* LaY₃Te₆ [P2₁/m, No. 11]: r2SCAN+rVV10 distance to the convex hull 9 meV/atom, E_coh per atom 4.95 eV per atom, calculated density 5.84 g/cm^3, SOC-corrected formation energy -1.718 eV per atom
* ordered Sn₀.₅Ge₀.₅S [Pmc2₁, No. 26]: r2SCAN + spin-orbit coupling (remark: The undoped crystal's own electrons and holes change the coefficient by 10 μV/K or more up to 10¹⁸ per cm³ at 900 K, and the second set's often at heavier doping and lower temperature too. Those values hang on the gap, and on giving electrons and holes the same relaxation time. r2SCAN usually makes a gap too narrow. HSE06 gives these bands a gap of 1.28 eV) intrinsic electrical conductivity divided by the relaxation time at 600 K 0.00017 ×10¹⁸ per Ω m s, intrinsic electrical conductivity divided by the relaxation time at 900 K 0.011 ×10¹⁸ per Ω m s
* VC (vanadium carbide) [Cmcm, No. 63]: PBEsol+DMFT largest long-lived d-shell local moment in the paramagnetic state 0.115 μB, largest instantaneous d-shell magnetic moment 1.752 μB, quasiparticle mass enhancement factor m*/mb 1.174
* Y₃Ir₂Si [Pnma, No. 62]: DFT (r2SCAN) density of states at the Fermi energy 0.71 per eV per atom
* GaAl₂As₃ [Cc, No. 9]: HSE06 + spin-orbit coupling intrinsic S at 900 K -252 μV/K
* InMo₃O₆ [P6₃22, No. 182]: DFT (r2SCAN) calculated density 5.56 g/cm^3, decomposition energy (negative if stable) 131 meV/atom, E_coh per atom 5.40 eV per atom, Fermi-level density of states 0.39 per eV per atom
* Cs₃KCu₂As₂ [Pm, No. 6]: hybrid DFT (HSE06) calculated bandgap energy 1.54 eV
* RbKPt2O4 [Amm2]: DFT (r2SCAN) EFG tensor eigenvalue Vzz for Rb -2.51 ×10²¹ V/m², ηQ(Rb) 0.31, Rb quadrupolar coupling constant CQ (absolute value) 8.12 MHz, position of the highest-frequency peak in the rubidium NQR spectrum 4.12 MHz, EFG tensor eigenvalue Vzz for K -1.09 ×10²¹ V/m², ηQ(K) 0.20
* ScSbSe₃ [R3m, No. 160]: r2SCAN and r2SCAN+rVV10 (remark: signs depend on the cell's orientation) electronic contribution to the Pockels coefficient r33 8.69 pm/V, electronic contribution to the Pockels coefficient r22 -3.97 pm/V, electronic contribution to the Pockels coefficient r51 -2.34 pm/V, electronic contribution to the Pockels coefficient r13 -1.51 pm/V
* Y6Ge2Te3S [C2/m], (100) surface, ending in Y over GeTe: r2SCAN+rVV10 tensile surface stress τ averaged over in-plane directions 1.1 N/m
* RbTlAg₂Cl₄ [I222, No. 23]: r2SCAN+rVV10 hole eff. mass (b direction) 0.50 m_e, a-axis hole effective mass 0.53 m_e, hole effective mass along the c axis 2.5 m_e
* NaLuS₂ (sodium lutetium sulfide) [R3̄m, No. 166], Zr substituting for Lu, under the most favorable growth conditions for the defect: r2SCAN with HSE06 band edges (remark: further charges may be stable) energy of defect formation with the Fermi level at the gap centre -0.45 eV
* La₂CrSbO₇ [Imma, No. 74]: r2SCAN+U and HSE06 static dielectric constant κ 17.0
* Nb₂O₃F₃ [R3̄m, No. 166]: DFT (r2SCAN) spectral extent of optical hyperbolicity 0.27 eV, mean interband ε″ (800–2500 nm) 0.03
* Sr₂MnAs₂ [Ibam, No. 72]: r2SCAN+rVV10 effective mass of electrons 0.52 m_e
* Sr₅Au₂O₈ [I4/mmm, No. 139]: hybrid DFT (HSE06) electronic dielectric constant 4.04, refractive index n 2.01, linear birefringence 0.151, sub-bandgap reflectance 0.113, optical polarizability 27.1 Å³ per formula unit